Calculated properties

potassium mercury fluoride KHgF6 [No. 2] by r²SCAN => net magnetization 0.00 μ_B/atom
LiCu2Sn [P63/mmc] by r²SCAN => net magnetization 0.00 μ_B/atom
Zn5O2F6 [No. 212] by HSE06 => net magnetization 0.00 μ_B/atom
Fe2AlO2(BO3) [Pbam] by r2SCAN+U (remark: the magnetic order is undecided) => net magnetization 0.44 μ_B/atom
Fe4Ti2O9 [Cc] by r2SCAN+U => net magnetization 0.00 μ_B/atom
yttrium iron oxide YFeO3 [No. 167], in the LaFeO3 lattice by vdW-DF-C09 => net magnetization 0.80 μ_B/atom
Sc2Ni3Al9 [C2/c] by r²SCAN => net magnetization 0.05 μ_B/atom
manganese americium oxide MnAmO3 [No. 62] by r2SCAN+U => net magnetization 0.40 μ_B/atom
Sn2Cu2Pt8Y5Lu5Sb8 [No. 82] by r²SCAN => net magnetization 0.00 μ_B/atom
MoSi2N4 [No. 194] by r²SCAN => net magnetization 0.00 μ_B/atom
Zr2Ga intermetallic [No. 140] by revTPSS => net magnetization 0.00 μ_B/atom
CrSeBr [C2/m], spins 120° spiral by LDA+U => net magnetization 0.00 μ_B/atom